crystal, symmetry, system, method, remark, result
Zr₄InGeC₂, P6̄m2, -, r²SCAN, -, colour parameter L* 76; a* -1; b* 5; C* 5
MnCo₂Al₄, I4/mmm, -, r²SCAN, -, bulk modulus 129 GPa
GeSi7, P1, "Sb substituting for Si (site 6 of 14), 1 in 28", GGA-PBEsol, -, substitution energy E_sub 0.80 eV
LaFCl₂, R3m, at 2 GPa, mTASK, -, calculated smallest direct gap 5.961 eV
HgCd₂S₃, Cc, -, HSE06, -, calculated E_g^dir 1.49 eV
calcium superoxide, P2/m, -, r²SCAN+rVV10, -, mean onsite force constant of the calcium atoms 137 N/m; mean onsite force constant of the oxygen atoms 287 N/m
SrGeN, P4/nmm, -, r²SCAN, -, magnetic moment 0.00 μB per atom
In₅As₃S₃, Pmm2, at 300 K, r²SCAN+rVV10, -, phonon thermal conductivity along the a axis 6.5 W/mK; κ_lat (b axis) 2.5 W/mK; c-axis lattice thermal conductivity 3.6 W/mK
ordered Sc₃Te₀.₅Se₀.₅, Amm2, +1% biaxial strain in the (001) plane, r²SCAN, -, strain energy 2.283 meV per atom; average of the two in-plane principal stresses (tension taken as positive) 1.475 GPa
Bi₂GeSe₄, R3̄m, holes, r²SCAN+SOC, "The undoped crystal's own electrons and holes change the coefficient by 10 μV/K or more up to 10¹⁹ per cm³ at 600 K and up to 10²⁰ at 900 K, and the second set's often at heavier doping and lower temperature too. Those values hang on the gap, and on giving electrons and holes the same relaxation time. r2SCAN usually makes a gap too narrow. HSE06 gives these bands a gap of 0.33 eV", Seebeck coefficient S at T = 600 K and doping concentration 1e+18 cm⁻³ 100 μV K⁻¹; Seebeck coefficient S at T = 600 K and doping concentration 1e+19 cm⁻³ 375 μV K⁻¹; Seebeck coefficient S at T = 600 K and doping concentration 1e+20 cm⁻³ 263 μV K⁻¹; Seebeck coefficient S at T = 600 K and doping concentration 1e+21 cm⁻³ 122 μV K⁻¹
MgFeGa₄O₈, Cm, -, r²SCAN+U, -, ∂E_g/∂p 25.1 meV/GPa; calculated band-gap deformation potential dE_g/d ln V -4.73 eV; calculated V(∂E_g^dir/∂V) -5.00 eV; d(log moment)/d(log volume) 0.01; bulk modulus 188 GPa
CuHg₂AlTe₄, Pmn2₁, -1% uniaxial strain along [100], r²SCAN, -, E_onset (α = 10 μm⁻¹) 1.839 eV; 589 nm reflectivity 38.72 %; n(589 nm) 3.938; 589 nm extinction coefficient 1.149; n(193 nm) 1.552; 193 nm extinction coefficient 2.095